Simulation summary

At the GAM level, Bi3SbAs4Se4 (Cm) (remark: doubtful: it includes the strain energy of another functional's geometry) shows an E<sub>mix</sub> (ref. BiAsSe and SbAsSe, both C2/m) of 0.336 meV atom⁻¹.